Within r²SCAN+rVV10, potassium tetrachloropalladate (space group P4/mmm) is found to have a shear modulus G of 10.3 GPa, a Young modulus of 25.7 GPa, a Poisson's coefficient ν of 0.25, a crystal density of 2.76 g cm⁻³, a bulk modulus −V(∂P/∂V) of 17.1 GPa and an AU of 0.23. In the lab, it shows a density of 2.67 g/cm³ (298 K). Mg3MnSe4 (space group Pmn21) was studied in DFT-HSE06, where its computed minimum direct energy gap equals 3.42 eV.